Computed values

compound & symmetry & theory & volume-normalized absorption cross section of a small nanosphere in water (400–700 nm) [μm²/μm³] & volume-normalized absorption cross section of a small nanosphere in water (700–1350 nm) [μm²/μm³] \\
\hline
Y₃Zn₄Si₂ & C2/m & DFT-r2SCAN & 16 & 5.7 \\
Ba₂Sn₃Ge & Pmm2 & DFT-r2SCAN & 15 & 10 \\
BaPdAuIn & R3m & DFT-r2SCAN & 33 & 5.6 \\
SmMg₂Cu₉ & P6₃/mmc & DFT-r2SCAN & 22 & 2.2 \\
CaYPt₂P₂ & P3̄m1 & DFT-r2SCAN & 25 & 6.5 \\
SrCd₂Ga₂ & I4/mmm & DFT-r2SCAN & 15 & 8.4 \\
SrCaZn₂ & Fm3̄m & DFT-r2SCAN & 35 & 8.2 \\
Y4Bi2AsTe & P2/m & r2SCAN+rVV10 & 10 & 5.5 \\